Simulation summary

r2SCAN+U+rVV10 predicts that Na2AgFeCl6 (space group P21/c) has a maximum spin polarization of the current over all directions of 0.0 %, a maximum altermagnetic spin splitting of 0.00 eV, a mean altermagnetic spin-splitting energy ⟨ΔE⟩ of 0.000 eV and an energy of the lowest non-altermagnetic order relative to the lowest altermagnetic order of -1.7 meV per magnetic atom.